DFT results

MgPt5As (space group P4/mmm)
functional: MACE-MPA-0 (machine-learned potential)
volume of the unit cell: 112.7 Å³
number of atoms in the cell: 7

Ba(OH)$_{2}$ (space group Cm)
functional: r²SCAN+rVV10
volume of the unit cell (10 atoms): 134.5 Å³
volume per atom: 13.45 Å³